Computed values

Ge₂W in I4/mmm; PBEsol; conventional cell volume: 89.58 Å³; number of atoms in the cell: 6; volume per atom: 14.93 Å³